Calculated properties

NaAg3HfS4 (space group P-43m) was studied in DFT-PBEsol, where its unit cell volume (9 atoms) equals 218.3 Å³. IrNiSi (space group P-62m) was studied in DFT-r2SCAN, where its unit cell volume equals 109.5 Å³ and its number of atoms in the cell equals 9. Within DFT-r2SCAN, PaCN (space group C2/m) is found to have a unit cell volume (12 atoms) of 165.4 Å³. Within DFT-r2SCAN, Ta2NbW3 (space group Cmmm) is found to have a unit cell volume (12 atoms) of 201.4 Å³ and a volume per atom of 16.78 Å³. Ti5Al3 (space group I4/mmm) was studied in DFT-r2SCAN, where its unit cell volume (Z = 2) equals 261.3 Å³. AgPbI3 (space group R-3) was studied in r²SCAN+rVV10, where its unit cell volume (hexagonal axes) equals 1153 Å³ and its number of formula units Z equals 6. Within DFT-PBE, antifluorite Li2Se (space group Fm-3m) is found to have a unit cell volume of 218.4 Å³, a number of formula units Z of 4 and a volume per atom of 18.20 Å³. Within DFT-PBEsol, Nb2O5 (space group Cmmm) is found to have a unit cell volume of 192.3 Å³, a number of atoms in the cell of 14 and a volume per atom of 13.74 Å³. Ga2AsSb (space group P3m1) was studied in DFT-PBEsol, where its unit cell volume equals 307.2 Å³, its number of formula units Z equals 3 and its volume per atom equals 25.60 Å³. BaSr3Ca9 (space group Cc) was studied in DFT-r2SCAN, where its unit cell volume equals 2500 Å³ and its number of formula units Z equals 4. ThH2I2 (space group R-3m) was studied in r²SCAN+rVV10, where its unit cell volume (hexagonal axes) equals 362.1 Å³, its number of formula units Z equals 3 and its volume per atom equals 24.14 Å³. LiAgIn2Te4 (space group I-4) was studied in DFT-PBE, where its unit cell volume (Z = 2) equals 549.9 Å³.